DFT results

According to HSE06+BSE, CdMgRb2F6 (space group #225) (+1% biaxial strain in the (001) plane) has an E_b (lowest direct exciton) of 1.671 eV, a lowest optically allowed excitonic transition energy of 5.900 eV and a n_BSE(589 nm) of 1.552.